DFT results

triclinic C22H30CdCl2N10O6S2 in P-1, triclinic | r²SCAN+rVV10 | 2p-projected electron count per N site in the occupied bands: 3.1 | N 2p-band center vs. VBM (occupied states): -5.71 eV | 1s-projected electron count per H site in the occupied bands: 0.6 | H 1s-band center vs. VBM (occupied states): -5.97 eV | 3p-projected electron count per S site in the occupied bands: 4.5 | S 3p-band center vs. VBM (occupied states): -1.68 eV
tetragonal Sr2IrPt3Sn4 in P-4m2, tetragonal | r²SCAN | 5p-projected electron count per Sn site in the occupied bands: 2.9 | occupied Sn 5p band centre relative to E_F: -3.43 eV
triclinic C6H4F8N2P4 in P-1, triclinic | r²SCAN+rVV10 | 2p-projected electron count per C site in the occupied bands: 2.8 | C 2p-band center vs. VBM (occupied states): -4.22 eV | 1s-projected electron count per H site in the occupied bands: 0.7 | H 1s-band center vs. VBM (occupied states): -5.30 eV | 3p-projected electron count per P site in the occupied bands: 1.7 | P 3p-band center vs. VBM (occupied states): -4.05 eV
orthorhombic Pd6Au5Ge in Immm, orthorhombic | r²SCAN | 4p-projected electron count per Ge site in the occupied bands: 2.6 | occupied Ge 4p band centre relative to E_F: -4.48 eV
monoclinic ScTi2Zn2 in C2/m, monoclinic | r²SCAN | 3d-projected electron count per Sc site in the occupied bands: 2.2 | occupied Sc 3d band centre relative to E_F: -1.60 eV | 3d-projected electron count per Ti site in the occupied bands: 3.1 | occupied Ti 3d band centre relative to E_F: -1.25 eV | 3d-projected electron count per Zn site in the occupied bands: 9.9 | occupied Zn 3d band centre relative to E_F: -7.33 eV
monoclinic Sr2Pd3Ga9 in C2/c, monoclinic | r²SCAN | 4d-projected electron count per Pd site in the occupied bands: 9.2 | occupied Pd 4d band centre relative to E_F: -3.82 eV | 4s-projected electron count per Ga site in the occupied bands: 1.2 | occupied Ga 4s band centre relative to E_F: -6.28 eV | 4p-projected electron count per Ga site in the occupied bands: 2.1 | occupied Ga 4p band centre relative to E_F: -3.46 eV
monoclinic BiAsN in C2/m, monoclinic | r²SCAN+rVV10 | 4p-projected electron count per As site in the occupied bands: 3.5 | As 4p-band center vs. VBM (occupied states): -2.52 eV | 2p-projected electron count per N site in the occupied bands: 3.0 | N 2p-band center vs. VBM (occupied states): -8.03 eV
monoclinic SrLa2RhO6 in P21/c, monoclinic | r²SCAN | 5d-projected electron count per La site in the occupied bands: 1.2 | La 5d-band center vs. VBM (occupied states): -3.37 eV | 4f-projected electron count per La site in the occupied bands: 0.2 | La 4f-band center vs. VBM (occupied states): -2.49 eV | 4d-projected electron count per Rh site in the occupied bands: 6.9 | Rh 4d-band center vs. VBM (occupied states): -3.28 eV
Cs2K3CuAs2 in P63/mmc | r²SCAN+rVV10 | 4s-projected electron count per As site in the occupied bands: 1.8 | As 4s-band center vs. VBM (occupied states): -9.35 eV | 4p-projected electron count per As site in the occupied bands: 4.7 | As 4p-band center vs. VBM (occupied states): -1.16 eV
Mg4PdCu2 in R-3m | r²SCAN | 4d-projected electron count per Pd site in the occupied bands: 9.7 | occupied Pd 4d band centre relative to E_F: -3.32 eV | 3d-projected electron count per Cu site in the occupied bands: 9.9 | occupied Cu 3d band centre relative to E_F: -3.10 eV
La3RhSn2 in Pnma | r²SCAN | 5s-projected electron count per Sn site in the occupied bands: 1.3 | occupied Sn 5s band centre relative to E_F: -7.14 eV | 5p-projected electron count per Sn site in the occupied bands: 2.9 | occupied Sn 5p band centre relative to E_F: -1.72 eV
Fe2MnGa in F-43m | r²SCAN | 3d-projected electron count per Fe site in the occupied bands: 6.8 | occupied Fe 3d band centre relative to E_F: -2.28 eV | 3d-projected electron count per Mn site in the occupied bands: 5.8 | occupied Mn 3d band centre relative to E_F: -2.48 eV | 4s-projected electron count per Ga site in the occupied bands: 1.3 | occupied Ga 4s band centre relative to E_F: -7.64 eV